Computed values

Ac2 Fe1 N3 (Immm) by r²SCAN → valence-band separation Ev1 − Ev2 within the VBM spin channel 0.09 eV
Mg4 O8 Si1 Sn1 (I-4) by GGA-PBEsol → minimum optical phonon frequency ω_min at the Γ point (imaginary modes negative) 94.25 1/cm, direction-averaged optical dielectric constant 3.107, long-wavelength index of refraction (isotropic average) 1.763, optical anisotropy Δn (ne − no) 0.001
Mg8 Sc1 Y2 (C2/m) by r²SCAN → mean atomic volume 24.5 Å³ per atom
barium dititanate (Pnma), F substituting for O, site 4c at 0.1 0.25 0.92 by r2SCAN with HSE06 band edges (remark: further charges may be stable) → unpaired electron number in the q = +1 state 0.00, unpaired electron number in the q = 0 state 1
Ti4Pt3Cu (Pmmm) by EAM (force field) → minimum optical phonon frequency ω_min at the Γ point (imaginary modes negative) 68.14 1/cm
BYF (I-42m) by r²SCAN → electron DOS effective mass 0.56 m0, Nc at 300 K 1.1e+19 per cm³, energy separation to the next conduction band 1.05 eV, valence band DOS mass 36 m0, hole effective density of states (Nv) at 300 K 5.5e+21 per cm³, energy separation ΔE to the next valence band 0.00 eV
N2 Ta1 Ti3 (Cmcm) by r²SCAN → mean Ti Bader volume 11.0 Å^3, mean Ta Bader volume 20.3 Å^3, mean N Bader volume 11.0 Å^3
La(111) deposited on B-ended ZrB2(0001) by r2SCAN+rVV10 → work of separation W_sep 4.75 J m⁻², work of adhesion (capped at twice the metal surface energy) 1.70 J m⁻², contact angle 0 deg, interfacial separation 2.02 Å
Al3 Pd1 Rh2 Zr3 (P-62m), (10-10) facet, 18.5 Å film by r²SCAN → average nearest-neighbor distance ⟨dNN⟩ 2.640 Å, film thickness t from the outermost nuclear positions 16.96 Å, closest atom–atom distance 2.538 Å
Sc3Ni4Ge4 (Immm) by r²SCAN → plasma energy 3.51 eV, √⟨v_F²⟩ 3.94 ×10⁵ m/s, product of electrical resistivity ρ and carrier mean free path λ 16.6 ×10⁻¹⁶ Ω m², minimum plasma energy ħω_p 1.97 eV, maximum plasma energy ħω_p 4.87 eV, ρλ product along the best axis 8.93 ×10⁻¹⁶ Ω m²
Cd1 P4 Si2 Zn1 (I-4), negative charge carriers (e⁻) by HSE06 + spin-orbit coupling → peak relaxation-time-normalized power factor at 300 K 10 ×10¹⁰ W/(m K² s), peak relaxation-time-normalized power factor at 600 K 30 ×10¹⁰ W/(m K² s), peak relaxation-time-normalized power factor at 900 K 58 ×10¹⁰ W/(m K² s)
Ag2 I6 Te1 (R-3) by rVV10 → mean atomic volume 36.0 Å³ per atom